Ga1 In2 P1 Sb2 (Imm2, #44) by DFT (PBE) => volume of the conventional unit cell 367.7 Å³, number of atoms in the cell 12, volume per atom 30.64 Å³
I1 In1 Y1 (P-3m1, #164) by vdW-DF2 => volume of the conventional unit cell (6 atoms) 217.5 Å³, volume per atom 36.24 Å³
Ni7 Pd5 (Cmmm, #65) by EAM (force field) => volume of the conventional unit cell (Z = 2) 307.1 Å³
Be1 O7 W2 (Pnn2, #34) by DFT (PBE) => volume of the conventional unit cell 268.8 Å³, number of formula units Z 2